DFT results

Hf4GaP (P4/mcc) / DFT (r2SCAN) / ΔE_f: -0.79 eV per atom
KV2O4(IO3)3 (Ima2) / r2SCAN+D3 / ΔE_f: -1.28 eV per atom
K2SiSeS2 (C2/m) / r2SCAN+rVV10 / ΔE_f: -1.25 eV per atom
CdHgAs2P2 (C2), SL with (m, n) = (1, 1) / DFT (PBEsol) / ΔE_f: 0.01 eV per atom
TaAg5 (C2/m) / hybrid DFT (HSE06) / ΔE_f: 0.25 eV per atom
SrCaSi4 (P-3m1) / DFT (PBEsol) / ΔE_f: -0.41 eV per atom
Ir3Au (R-3m) / PET-OMat-S (machine-learned potential) / ΔE_f: 0.17 eV per atom
HfNi2B2 (I4/mmm) / DFT (r2SCAN) / ΔE_f: -0.68 eV per atom
Hf6C (P-31m) / DFT (r2SCAN) / ΔE_f: -0.28 eV per atom
Cs2KTlO3 (C2/m) / r2SCAN+rVV10 / ΔE_f: -1.27 eV per atom
Ni2AuCuSn4 (P-3m1) / AM05 / ΔE_f: -0.24 eV per atom
PtNb2S4Se2 (C2/m) / r2SCAN+D3(BJ) / ΔE_f: -0.98 eV per atom
Y2Sc2CBr4Cl (C2/m) / r2SCAN+rVV10 / ΔE_f: -1.73 eV per atom
Ti5CuSb2 (I4/mcm) / DFT (r2SCAN) / ΔE_f: -0.45 eV per atom
BaPdTe (I4_1md) / rSCAN (remark: doubtful: it includes the strain energy of another functional's geometry) / ΔE_f: -1.33 eV per atom
Hf2TiTe6 (P-3m1) / rev-vdW-DF2 / ΔE_f: -0.82 eV per atom
BaSr3Te4 (Pm-3m) / DFT (PBEsol) / ΔE_f: -1.73 eV per atom
Pu(PO4)F (Pnma) / r2SCAN+U / ΔE_f: -3.16 eV per atom
NdHf2N3 (P-3m1) / DFT (r2SCAN) / ΔE_f: -1.87 eV per atom
CsFeI3 (C2/c) / r2SCAN+U+rVV10 / ΔE_f: -1.00 eV per atom
RbNaNi2Cl8 (R-3) / r2SCAN+U+rVV10 / ΔE_f: -1.10 eV per atom
HfCoGe (Pnma) / DFT (r2SCAN) / ΔE_f: -0.63 eV per atom
Ti2WO6 (P-1) / r2SCAN+U / ΔE_f: -2.81 eV per atom
CrAm2TaO6 (C2/m) / r2SCAN+U / ΔE_f: -3.05 eV per atom